Calculated properties

copper(I) bromide (110) [F-43m]/molybdenum disulfide (0001) [P6_3/mmc] heterojunction; r2SCAN+rVV10 with HSE06 band edges; ΔEv (CuBr relative to MoS2) 0.205 eV; ΔEc (CuBr relative to MoS2) 0.946 eV
copper indium telluride (001) [I-42d]/aluminum antimonide (100) [F-43m] heterojunction, coincidence cell 2; DFT-HSE06 (remark: not checked against measurements); ΔEv (CuInTe2 relative to AlSb) 0.39 eV; ΔEc (CuInTe2 relative to AlSb) -0.33 eV